{"compound": "VMn", "space_group": "Pm3̄m", "method": "PBEsol", "cell volume V (Z = 1) [Å³]": 22.85}
{"compound": "RuLi₄H₅", "space_group": "I4/m", "method": "PBEsol", "cell volume V [Å³]": 156.2, "number of formula units Z": 2}
{"compound": "Al₂GaN₃", "space_group": "I4̄m2", "method": "PET-OMat-S (machine-learned potential)", "cell volume V [Å³]": 132.1, "number of formula units Z": 2}
{"compound": "InTaO3", "space_group": "R3m", "method": "r2SCAN", "cell volume V (hexagonal axes, 60 atoms) [Å³]": 889.8}
{"compound": "Cd₂BaSb₂", "space_group": "Pnma", "method": "r2SCAN", "cell volume V (Z = 4) [Å³]": 642.8}
{"compound": "LiPSe2", "space_group": "C2/m", "method": "r2SCAN+D3(BJ)", "cell volume V (16 atoms) [Å³]": 333.3, "volume per atom [Å³]": 20.83}
{"compound": "Zn₃Hg₂S₄Se", "space_group": "R3m", "method": "Stillinger-Weber (force field)", "cell volume V (hexagonal axes) [Å³]": 675.5, "number of atoms in the cell": 30}
{"compound": "Sr2TmTaO6", "space_group": "P21/c", "method": "r2SCAN", "cell volume V (20 atoms) [Å³]": 276.2}
{"compound": "Zr2NiAl3", "space_group": "R-3m", "method": "r2SCAN", "cell volume V (hexagonal axes, 18 atoms) [Å³]": 298.6}
{"compound": "Ni₃Pt₄W", "space_group": "I4/mmm", "method": "PET-OMat-S (machine-learned potential)", "cell volume V (16 atoms) [Å³]": 222.4, "volume per atom [Å³]": 13.90}
{"compound": "Al₂Ca₃Ge₂", "space_group": "Immm", "method": "r2SCAN", "cell volume V (Z = 2) [Å³]": 347.3}
{"compound": "ZnMgPb₂S₄", "space_group": "Pmmm", "method": "SevenNet-0 (machine-learned potential)", "cell volume V [Å³]": 183.1, "number of atoms in the cell": 8}
{"compound": "SrCaOsH6", "space_group": "F-43m", "method": "r2SCAN", "cell volume V (Z = 4) [Å³]": 411.0}
{"compound": "PtPdSi2", "space_group": "Pmn21", "method": "SevenNet-0 (machine-learned potential)", "cell volume V (8 atoms) [Å³]": 121.9}
{"compound": "ScGa2N3", "space_group": "Cmc21", "method": "PBEsol", "cell volume V (Z = 4) [Å³]": 292.8}
{"compound": "delafossite ScCuO₂", "space_group": "R3̄m", "method": "r2SCANh", "cell volume V (hexagonal axes) [Å³]": 152.2, "number of atoms in the cell": 12}
{"compound": "SnPd₅Se₂", "space_group": "I4/mmm", "method": "rev-vdW-DF2", "cell volume V [Å³]": 290.6, "number of atoms in the cell": 16}
{"compound": "AuAlTe2", "space_group": "P-3m1", "method": "optB88-vdW", "cell volume V (4 atoms) [Å³]": 102.8}
{"compound": "AlB₃N₂P₂", "space_group": "Cm", "method": "HSE06+D3", "cell volume V (16 atoms) [Å³]": 199.6}
{"compound": "TiCoYI₇", "space_group": "P1̄", "method": "r2SCAN+U+rVV10", "cell volume V (20 atoms) [Å³]": 790.8}
{"compound": "D023 Al₃Zr", "space_group": "I4/mmm", "method": "PET-MAD-S 1.6 (machine-learned potential)", "cell volume V [Å³]": 276.8, "number of formula units Z": 4}
{"compound": "WMoN₂", "space_group": "Pmm2", "method": "PBEsol", "cell volume V (4 atoms) [Å³]": 40.07, "volume per atom [Å³]": 10.02}
{"compound": "MnP-type CrP", "method": "PET-OMat-S (machine-learned potential)", "cell volume V (Z = 4) [Å³]": 97.44}
{"compound": "HgCd₄STe₄", "space_group": "R3m", "method": "Hartree-Fock", "cell volume V (hexagonal axes) [Å³]": 1082, "number of formula units Z": 3}
{"compound": "NbTi₂B₂", "space_group": "P4/mbm", "method": "PBEsol", "cell volume V (10 atoms) [Å³]": 117.5}
{"compound": "ScS", "space_group": "P6₃/mmc", "method": "r2SCAN", "cell volume V [Å³]": 72.12, "number of atoms in the cell": 4, "volume per atom [Å³]": 18.03}
{"compound": "KNiH₉C₂O₁₀", "space_group": "P1̄", "method": "r2SCAN+U", "cell volume V (Z = 1) [Å³]": 205.4}
{"compound": "Cu₃Si₂", "space_group": "R3̄m", "method": "HSE06", "cell volume V (hexagonal axes, 15 atoms) [Å³]": 189.2}
{"compound": "InTiPd₂", "space_group": "Fm3̄m", "method": "revTPSS", "cell volume V (16 atoms) [Å³]": 257.4}
{"compound": "C40 CrSi2", "space_group": "P6222", "method": "PBEsol", "cell volume V [Å³]": 104.3, "number of atoms in the cell": 9}
{"compound": "BaPdP2", "space_group": "Cmcm", "method": "PBE", "cell volume V (Z = 4) [Å³]": 428.0}
{"compound": "ScInB2O6", "space_group": "R-3", "method": "PBEsol", "cell volume V (hexagonal axes) [Å³]": 306.2, "number of formula units Z": 3, "volume per atom [Å³]": 10.21}